DFT results

lithium calcium silicate in I-42m, ion: Li, by: vacancy, directions: 1 by r2SCAN (on a learned potential's structures, which DFT didn't relax again where its forces were small, with any size correction from that potential's own relaxations) -> migration energy for vacancy-mediated Li diffusion along the most favorable pathway 0.95 eV